Calculated properties

| Crystal | Space group | Theory | Result |
|---|---|---|---|
| Ba2MnO4 | I4/mmm | DFT-r2SCAN | conventional cell volume (Z = 2) 204.0 Å³; volume per atom 14.57 Å³ |
| VTaHf2Ge2 | Immm | DFT-r2SCAN | conventional cell volume (12 atoms) 207.0 Å³ |
| AgPt9Nb2 | P4/mmm | DFT-r2SCAN | conventional cell volume 188.0 Å³; number of atoms in the cell 12 |
| Cd3Ga3Sb3SeS2 | Cm | DFT (LDA) | conventional cell volume (24 atoms) 637.6 Å³ |